Simulation summary

[r2SCAN meta-GGA] Mg3InN in Pm-3m, No. 221: colour CIELAB (L*) = 81, colour CIELAB (a*) = 7, colour CIELAB (b*) = 20, colour CIELAB (C*) = 21
[r2SCAN meta-GGA] Zr2Co3Zn in R-3m, No. 166: bulk modulus = 137 GPa
[r²SCAN+U] LiNiO2 in Pmmn, No. 59: net magnetic moment = 0.0 μB per atom
[r2SCAN meta-GGA] η-Nb3Cr3C: shear modulus = 133 GPa, Young's modulus = 340 GPa
[a hydrogen-like model (on r²SCAN's band mass)] Ba5Ge2N6 in C2/c, No. 15, Nb at the Ge position (remark: a hydrogen-like estimate): defect's donor level, below the conduction-band bottom = 0.01 eV, defect's deepest level, from the nearer band edge = 0.01 eV
[HSE06 + SOC] Li2O2 in P-62m, electrons: Seebeck coefficient at 600 K (doping 1e+18 per cm³) = -749 μV/K, Seebeck coefficient at 600 K (doping 1e+19 per cm³) = -550 μV/K, Seebeck coefficient at 600 K (doping 1e+20 per cm³) = -354 μV/K, Seebeck coefficient at 600 K (doping 1e+21 per cm³) = -175 μV/K
[PET-OMAD-S (machine-learned potential)] MoAuAl in I4mm, No. 107: lowest optical phonon at the zone centre (negative if imaginary) = 90.83 cm⁻¹
[r2SCAN meta-GGA] Ca6RuN5 in Cmcm (remark: without LO-TO splitting): highest zone-center phonon frequency = 779 cm⁻¹